Computed values

According to GGA-PBEsol, Ga2Al3Sb5 (I-4m2) has an average volume per atom of 28.9 Å^3/atom.
At the r2SCAN+rVV10 level, a titanium(0001)/TaN-terminated tantalum nitride (11−21) (ε-TaN structure) stack (remark: this method failed its lab check) shows a W_sep of 4.34 J/m², a work of adhesion Wad (at most 2γ_metal) of 4.34 J/m² and a Young's contact angle of 36 deg.
At the GGA-PBEsol level, SrCaAl4O8 (Pm) shows a transverse sound velocity vt of the polycrystalline aggregate of 4.666 km s⁻¹ and a θD from elastic constants of 700.8 K.
According to LDA, MnFe (Pm-3m) has a density of states N(E) averaged over approximately EF ± 0.4 eV of 1.423 states/eV per atom, an electron spin polarization in an energy window around EF of 50.08 % and a highest spin magnetic moment among all atomic sites of 1.604 μ_B.
At the r2SCAN+rVV10 level, Pca21 ZrO2(110) on Fm-3m Pt(111) (remark: an idealized interface; this method failed its lab check) shows a frozen-ion inverse interfacial capacitance of -0.2 m²/F and a frozen-ion interfacial contribution to the equivalent oxide thickness of -0.1 Å.
According to MACE-MPA-0 (machine-learned potential), In3GaNAs3 (R3m) has a lowest q = 0 optical phonon frequency ν_opt (minus sign if imaginary) of 32.83 cm⁻¹.
According to r²SCAN, Mg3Ag2Sn (P4/mmm) has a product of resistivity and electron mean free path along the least favourable axis of 13.7 ×10⁻¹⁶ Ω m².
According to r2SCAN with HSE06 band edges, antisite Si on the N sublattice (Si_N) in γ-silicon nitride (Fd-3m) has a FWHM at room temperature of the luminescence from hole capture by a centre of charge -1 of 0.61 eV.
According to HSE06+SOC, tin(II) sulfide (P-1) has an undoped Seebeck coefficient along the best-conducting direction at 600 K of -809 μV K⁻¹, an undoped Seebeck coefficient along the best-conducting direction at 900 K of -599 μV K⁻¹, a thermoelectric power of the undoped crystal along its second-best conducting axis at 600 K of 645 μV K⁻¹, a thermoelectric power of the undoped crystal along its second-best conducting axis at 900 K of 427 μV K⁻¹, an intrinsic Seebeck coefficient along the least conductive principal axis at 600 K of 246 μV K⁻¹ and an intrinsic Seebeck coefficient along the least conductive principal axis at 900 K of 98 μV K⁻¹.
According to r2SCAN+rVV10, a nickel(001)/yttrium oxide (110) (bixbyite structure) stack (remark: this method failed a lab check: a work of adhesion's change between two substrates) has a W_sep of 1.66 J/m², a work of adhesion Wad (at most 2γ_metal) of 1.66 J/m² and a Young's contact angle of 115 deg.
According to the study of a defect (r2SCAN+rVV10, against HSE06's band edges), P substituting for S (P_S) in BSBr (Pca2_1) has a ΔHf of the defect at EF = E_VBM + Eg/2 in its most favorable growth limit of 1.10 eV.
According to MACE-MPA-0 (machine-learned potential), CsZnAs3O6 (R3) has an average volume per atom of 21.0 Å^3/atom.
According to r2SCAN+U, CaVSi2O6 (C2/c) has a largest local moment of 2.23 μ_B, a saturation magnetization of 0.00 T and a FM stabilisation energy against the most favourable competing order of -71 meV per magnetic atom.
At the HSE06+SOC level, hole carriers in BaSrTa2O7 (Immm) shows an absolute Seebeck coefficient S(T = 600 K) at doping level N = 1e+18 cm⁻³ of 722 μV K⁻¹, an absolute Seebeck coefficient S(T = 600 K) at doping level N = 1e+19 cm⁻³ of 523 μV K⁻¹, an absolute Seebeck coefficient S(T = 600 K) at doping level N = 1e+20 cm⁻³ of 326 μV K⁻¹ and an absolute Seebeck coefficient S(T = 600 K) at doping level N = 1e+21 cm⁻³ of 138 μV K⁻¹.
According to r²SCAN, LaRuSiO5 (P21/c) (no spin) has a ΔHf of -2.55 eV/atom.
At the HSE level, H at an interstitial site (H_i) in ZrAuIn (F-43m) (remark: further charges may be stable) shows a (+/−) CTL above the VBM of 0.62 eV and a (+/−) CTL below the CBM of 0.06 eV.